DFT results

Calculations on Ni₂Si (dinickel silicide) (P6₃/mmc) (with the lattice vectors of Pt₂Si) with LAK yield a magnetization M of 0.11 μ_B/atom. With PBEsol, we obtain for NbW₃Co₈ (P-4m2) a magnetization M of 0.16 μ_B/atom.